Mn3Fe3Co2Pd2 (P4mm, no. 99) by BEEF-vdW -> unit cell volume 130.5 Å³, number of formula units Z 1
ZrHfN2 (P4/mmm) by PET-OMat-S (machine-learned potential) -> unit cell volume 47.54 Å³, number of formula units Z 1
TaPtCuZn (F-43m, no. 216) by GAM -> unit cell volume 242.1 Å³, number of formula units Z 4
Al4As3Sb (R3m, no. 160) by MS-B86bl -> unit cell volume (hexagonal axes) 599.7 Å³, number of atoms in the cell 24
SrCaZnN2 (I4mm, no. 107) by r²SCANh -> unit cell volume 175.4 Å³, number of formula units Z 2, volume per atom 17.54 Å³
AlB2N2P (P3m1, no. 156) by HSE06+D3(BJ) -> unit cell volume 121.0 Å³, number of atoms in the cell 12, volume per atom 10.09 Å³
Pd2Ag3 (R-3m, no. 166) by DFT-PBEsol -> unit cell volume (hexagonal axes) 234.9 Å³, number of atoms in the cell 15
SrFe6WO13 (Fm-3, no. 202) by r²SCAN+U -> unit cell volume (168 atoms) 2080 Å³
Au6In (P4/mmm, no. 123) by SevenNet-l3i5 (machine-learned potential) -> unit cell volume (7 atoms) 141.6 Å³
low-cristobalite gallium(III) phosphate by GAM -> unit cell volume 357.4 Å³, number of formula units Z 4
TiIrGeSi (P4mm) by r²SCAN+SOC -> unit cell volume 57.72 Å³, number of formula units Z 1
Nb2Fe (I4/mmm, no. 139) by DFT-PBEsol -> unit cell volume (Z = 2) 91.27 Å³